Simulation summary

copper mercury indium sulfide (CuHg2InS4) [#31]
functional: r2SCAN
constant-volume heat capacity at 50 K: 75.2 J/(mol K)
constant-volume heat capacity at 100 K: 124.8 J/(mol K)
constant-volume heat capacity at 200 K: 171.2 J/(mol K)
constant-volume heat capacity at 298 K: 185.6 J/(mol K)
constant-volume heat capacity at 600 K: 196.0 J/(mol K)
constant-volume heat capacity at 1000 K: 198.4 J/(mol K)

bromine(I) chloride (BrCl) [#63]
functional: r²SCAN+rVV10
constant-volume heat capacity at 50 K: 21.8 J/(mol K)
constant-volume heat capacity at 100 K: 35.6 J/(mol K)
constant-volume heat capacity at 200 K: 45.0 J/(mol K)
constant-volume heat capacity at 298 K: 47.6 J/(mol K)
constant-volume heat capacity at 600 K: 49.2 J/(mol K)
constant-volume heat capacity at 1000 K: 49.6 J/(mol K)

barium palladium gallium germanide (BaPdGa2Ge) [#107]
functional: r2SCAN
energy above the convex hull: 19 meV/atom
cohesion energy: 3.77 eV atom⁻¹
density of states at the Fermi energy: 0.40 per eV per atom
unenhanced Sommerfeld coefficient γ: 4.75 mJ/(mol K²)
mass per unit volume: 6.93 g cm⁻³

nickel iridium selenide (NiIr2Se4) [#12]
functional: PBEsol+DMFT
electronic specific-heat coefficient γ: 18.746 mJ/(mol K²)